## Ga3PAs2 [Imm2]
GFN1-xTB (tight binding) results
volume of the conventional unit cell (12 atoms): 281.7 Å³
volume per atom: 23.47 Å³

## rutile ZnF2 [P42/mnm]
PBE0 results
volume of the unit cell: 70.44 Å³
number of atoms in the cell: 6